DFT results

| Formula | Symmetry | Theory | Result |
|---|---|---|---|
| Pb₄SnSe₃Te₂ | R-3m, no. 166 | GFN1-xTB (tight binding) | cell volume V (hexagonal axes) 800.8 Å³; number of atoms in the cell 30 |
| BaSc2Y | P4/mmm | MACE-MPA-0 (machine-learned potential) | unit-cell volume 137.1 Å³; number of atoms in the cell 4 |
| Ni₄Al | I4/m, no. 87 | DFT (PBEsol) | unit cell volume (Z = 2) 108.1 Å³; volume per atom 10.81 Å³ |
| Rb₂Cd₂W₃O₁₂ | R3, no. 146 | r2SCAN meta-GGA | unit cell volume (hexagonal axes) 1044 Å³; number of atoms in the cell 57 |